formula & system & method & unpaired electrons (charge +1) & unpaired electrons (charge 0) & unpaired electrons (charge -1) \\
\hline
KTP-type KGeO(PO4) & H_i center & r2SCAN with HSE06 band edges & 0.00 & 1 & 0.00 \\